PBEsol+D3(BJ) run on Cu2Sb2SeSTe2 (P2/m) (remark: doubtful: it includes the strain energy of another functional's geometry) finished: energy of mixing from CuSbSeTe and CuSbSTe in the R-3m structure = 0.587 meV/atom